Simulation summary

When Ba2Hf3O8 (barium hafnium oxide) [C2/m, #12] is calculated with r2SCAN meta-GGA, the E_form is -3.58 eV/atom. We ran r2SCAN+rVV10 on CaC2-type C2Ce and found that its E_form is -0.31 eV/atom. In the lab, C2Ce (I4/mmm) shows a formation enthalpy of -97.1 kJ/mol (tetragonal, 298 K). When FrLiNd2O4 (francium lithium neodymium oxide) [Cmcm, #63] is calculated with r2SCAN meta-GGA, the E_form is -2.85 eV/atom. When S2Si [P21/c, #14] is calculated with r2SCAN+rVV10, the E_form is -0.75 eV/atom. In the lab, S2Si (Ibam) shows a formation enthalpy of -250.6 kJ/mol (298 K).